Task: estimate the PBEsol result for ZrAgCuAl (P4mm).
Answer: lowest optical phonon at the zone centre (negative if imaginary) 128.1 cm⁻¹

Task: estimate the r2SCAN result for Re2FeCoSi2 (Ama2).
Answer: density 12.95 g/cm³, cohesive energy 5.85 eV/atom and states at Fermi level 0.37 per eV per atom

Q: What does PBEsol give for tetragonal IrCu₂ (I4/mmm, no. 139)?
A: The lowest optical phonon at the zone centre (negative if imaginary) is 130.5 cm⁻¹, the resistivity from phonons at 300 K (in the basal plane) is 8.285 μΩ cm, the resistivity from phonons at 300 K (along c) is 25.63 μΩ cm, the electron-phonon coupling constant λ is 0.319 and the electrons' mean free path at 300 K is 7.720 nm.

Task: estimate the HSE06+D3 result for Ga2BrF (I-4m2).
Answer: energy of formation -1.0 eV/atom

Task: estimate the r2SCAN result for BaGeTeO6 (P312).
Answer: calculated band gap 3.9 eV

Task: estimate the HSE06 result for monoclinic Hg₂Zn₂(SO₄)₃ (C2/c, no. 15).
Answer: calculated least direct gap 4.50 eV

Task: estimate the PET-OMat-S (machine-learned potential) result for ZrWSi (P3m1).
Answer: energy of formation 0.0 eV/atom

Task: estimate the r2SCAN+rVV10 result for tetragonal YTeCl (P4/nmm, no. 129).
Answer: density 5.54 g/cm³, energy above competing phases 26 meV/atom and cohesive energy 4.83 eV/atom

Task: estimate the r2SCAN result for hexagonal Mn₂Sn (P6₃/mmc, no. 194).
Answer: density 7.13 g/cm³, energy above competing phases 45 meV/atom, cohesive energy 3.25 eV/atom and states at Fermi level 0.51 per eV per atom

Q: What does r2SCAN, from the Fermi surface give for LiCu2Al (Fm-3m)?
A: The mean plasma frequency is 8.75 eV.

Q: What does r2SCAN+D3(BJ) give for a two-dimensional (2D) nanosheet of InGaSSe (2L, θ = 0°, Se-over-hollow registry)?
A: The binding energy of the two layers is 0.251 J/m².

Q: What does PET-OMAD-S (machine-learned potential) give for monoclinic BaCd₂As₂ (C2/m, no. 12)?
A: The volume is 27 Å³/atom.

Q: What does PBE+D3(BJ) give for a two-dimensional (2D) nanosheet of monoclinic Sb₄Se₃Te₃ (C2/m, no. 12) (2L)?
A: The cleavage energy is 0.4 J/m2.

Task: estimate the HSE06 result for LaHgAlSe4 (Ama2).
Answer: calculated band gap 2.2 eV

Q: What does a learned potential, in random cells that it relaxed and DFT didn't give for TaVCoB5 (Cmcm) (pair: Ta V)?
A: The ordering energy by a learned potential is -16 meV per atom.

Task: estimate the LDA result for rock-salt PbTe (Fm-3m).
Answer: calculated band gap 0.5 eV
Experiment gives PbTe (Fm-3m) a band gap of 0.3 eV (approximate).